Simulation summary

Sc3.875Al0.125C3 (No. 220), disordered solid solution by r2SCAN -> formation enthalpy -0.62 eV per atom
monoclinic CdLi2K2F6 (No. 12) by r2SCAN shifted to the HSE06 gap -> direct absorption onset at α = 1 μm⁻¹ 7.66 eV, calculated offset of the absorption onset above the band gap 0.67 eV, direct absorption onset at α = 10 μm⁻¹ 8.18 eV, linear absorption coefficient (direct transitions, 589 nm) 0.00 per μm, ideal solar cell efficiency for a 0.5 μm thick absorber with direct absorption only 0.0 %
monoclinic HfPdSr2O6 (No. 14), at T = 600 K by r2SCAN -> phonon frequency below which 50% of the heat is carried for a grain size of 100 nm 77 cm-1, phonon frequency below which 90% of the heat is carried for a grain size of 100 nm 398 cm-1
cubic Mn4Li3KF12 (No. 204) by r2SCAN+U -> formation energy relative to the convex hull 39 meV atom⁻¹, calculated density 3.50 g/cm3
triclinic Ga2ZnTe3S (No. 1) by r2SCAN+rVV10 and r2SCAN (remark: signs depend on the cell's orientation) -> piezoelectric strain coefficient d11 -1.3 pC/N, piezoelectric strain coefficient d12 0.6 pC/N, piezoelectric strain coefficient d13 0.3 pC/N, piezoelectric strain coefficient d14 -1.6 pC/N, piezoelectric strain coefficient d15 -2.6 pC/N, piezoelectric strain coefficient d16 0.1 pC/N
monoclinic MoTbO4Cl (No. 12), holes by HSE06 -> maximum S²σ/τ at room temperature 26 ×10¹⁰ W/(m K² s), maximum S²σ/τ at 600 K 36 ×10¹⁰ W/(m K² s), maximum S²σ/τ at 900 K 41 ×10¹⁰ W/(m K² s)
trigonal AlSiP (No. 156), conduction electrons by HSE06 with spin–orbit coupling -> maximum S²σ/τ at room temperature 11 ×10¹⁰ W/(m K² s), maximum S²σ/τ at 600 K 36 ×10¹⁰ W/(m K² s), maximum S²σ/τ at 900 K 74 ×10¹⁰ W/(m K² s)
orthorhombic ordered TaW1.5Mo1.5 (No. 25), Ti at the Mo position (TiMo) (next to 4 Mo, 2 Ta and 2 W), 1 out of 12 by r2SCAN+SOC -> electronic density of states near the Fermi level (within about 0.4 eV) 0.496 states/eV per atom